DFT results

Formula, Symmetry, System, experiment, Functional, Remark, Result
MoO3(100) [Pnma]/La2Zr2O7(110) [Fd-3m] heterojunction, -, -, -, r²SCAN+rVV10 with HSE06 band edges, -, VBO (MoO3 − La2Zr2O7) -1.87 eV; CBO (MoO3 − La2Zr2O7) -4.21 eV
Dy2Ge6O2Se7, P-3m1, -, -, "Meep, on r²SCAN with the gap of HSE06", -, WGP ER (λ = 365 nm) 35.6 dB; TM transmittance of the wire-grid polarizer at 365 nm 67 %
NpSn3, P4/mmm, "biaxially strained by +1.5% in the (100) plane, cell otherwise fixed", "unstrained NpSn3 (AuCu3 type, Pm-3m): ordered moment = 0.3 μB (for Np, Mössbauer resonance)", PBEsol+SOC, -, density of states N(E) averaged over approximately EF ± 0.4 eV 1.490 states/eV per atom; maximum spin magnetic moment on a single atom 3.278 Bohr magnetons; largest magnitude of the atomic orbital moment μL 3.007 Bohr magnetons
PbSe2Sn, P4/mmm, -, -, r²SCAN+rVV10, -, ⟨V_Bader⟩(Pb) 24.9 Å^3; ⟨V_Bader⟩(Sn) 24.5 Å^3; ⟨V_Bader⟩(Se) 31.2 Å^3
"amorphous ZrO2-SiO2 (28 mol% SiO2, balance ZrO2)", -, -, -, r²SCAN+rVV10, a learned potential made the glass; this method failed its lab check; its conductivities tend to be low, Allen–Feldman (AF) thermal conductivity at T = 300 K 0.885 W m⁻¹ K⁻¹; thermal diffusivity α at 300 K 0.384 mm²/s
AgBr5Pb2, C2/c, -, -, r²SCAN+rVV10, -, number of electrons in occupied 4d states per Ag atom 9.9; barycentre of the filled part of the Ag 4d band referenced to the valence band edge Ev -2.55 eV; number of electrons in occupied 6s states per Pb atom 2.0; barycentre of the filled part of the Pb 6s band referenced to the valence band edge Ev -7.50 eV; number of electrons in occupied 6p states per Pb atom 1.3; number of electrons in occupied 4p states per Br atom 5.4
L21 HfMnRh2, -, -, -, DFT (r2SCAN), -, shear modulus of elasticity 75.3 GPa; elastic modulus (E) 199 GPa; Poisson's ratio σ 0.32; density ρ 11.7 g/cm3; incompressibility K 188 GPa; universal anisotropy factor AU 0.42
La4Pt2Ga5, P2/m, -, -, DFT (r2SCAN), -, ε2^inter(3 eV) 10; ε2^inter(5 eV) 7.6
orthorhombic strontium metaplumbate, Pnma, -, -, DFT (r2SCAN), -, B/G ratio 2.17; speed of longitudinal sound waves 5.09 km s⁻¹; shear-wave speed cs 2.72 km s⁻¹; average acoustic velocity 3.04 km s⁻¹; TD 369 K; minimum lattice thermal conductivity κ_min 0.97 W m⁻¹ K⁻¹
Au13Pt2, P-1, -, -, DFT (r2SCAN), -, avg. Bader charge (Pt) -0.10 e; avg. Bader charge (Au) 0.02 e
LaRbS2, R-3m, -, -, DFT (r2SCAN), -, adhesion work on the Ag(001) surface (r2SCAN meta-GGA) 0.44 J/m²; specific interfacial energy in contact with silver (001) using the r2SCAN functional 0.93 J/m²; Wad/W_coh with Ag(001) (r2SCAN) 0.22
Pd3Si, I-4, -, Pd3Si (Pnma): formation enthalpy = -252.3 kJ/mol, DFT (r2SCAN), -, E_form -0.6 eV atom⁻¹
At7Sb3Te, P3m1, -, -, r²SCAN+rVV10, -, energy above the hull (EAH) 5 meV atom⁻¹; density ρ 7.11 g/cm3; spin-orbit-corrected formation energy per atom -0.153 eV atom⁻¹
Ca3Co2Ga3, C2/m, -, -, DFT (r2SCAN), -, magnetic moment per atom 0.0 μB per atom
Ba2O6OsRb, P21/c, -, -, DFT (r2SCAN), -, ⟨V_Bader⟩(Rb) 22.8 Å^3; ⟨V_Bader⟩(Ba) 24.7 Å^3; ⟨V_Bader⟩(Os) 9.4 Å^3; ⟨V_Bader⟩(O) 15.0 Å^3
Li5AlH8, Cmmm, -, -, the RPA on the volume (on r²SCAN's orbitals), -, RPA equilibrium volume 8.91 Å³/atom
Ag2CrF8, P-1, -, -, DFT (r2SCAN), -, B/G ratio 3.46; speed of longitudinal sound waves 4.25 km s⁻¹; shear-wave speed cs 1.94 km s⁻¹; average acoustic velocity 2.19 km s⁻¹; TD 279 K; minimum lattice thermal conductivity κ_min 0.83 W m⁻¹ K⁻¹
(10-11) IrO6SrTe surface, P312, "terminated by 2 O over Ir, from the bulk band edges", -, hybrid DFT (HSE06), -, surface IP 6.1 eV
C, Fd-3m, N on C's site next to S on C's site, -, hybrid DFT (HSE06), -, binding energy of the complex for EF at the VBM (positive = bound) -2.14 eV; binding energy of the complex for EF at midgap (positive = bound) 2.39 eV; binding energy of the complex for neutral pair from neutral constituents (positive = bound) 2.60 eV
Al2Se3S2, Cm, -1% uniaxial strain along [010], -, optB88-vdW, -, reciprocal of the direction-averaged inverse hole effective mass 2.103 m_e
marrite (AgAsPbS3), -, point defect V_As, -, r²SCAN with HSE06 band edges, -, unpaired-spin count for q = +2 1; unpaired-spin count for q = +1 0.00; unpaired-spin count for q = -1 0.00; unpaired-spin count for q = -3 0.00
MgCdO2, Cm, interstitial O, -, r²SCAN with HSE06 band edges, -, unpaired-spin count for q = +1 1; unpaired-spin count for q = 0 0.00
sillenite Bi12O20Ti, -, "point defect V_O^{0}, Wyckoff position 24f (0.01, 0.37, 0.75), in the O-rich limit", -, DFT (r2SCAN), -, energy of formation with atoms fixed at their unrelaxed positions 3.60 eV; total magnetic moment change ΔM 0.0 Bohr magnetons
BaNpRb2S4, P2/m, -, -, hybrid DFT (HSE06), -, computed band gap 2.2 eV